Calculated properties

- iron hemiboride [Fddd, no. 70], (013) slab, slab: large: r2SCAN adsorption energy of O by r2SCAN -0.98 eV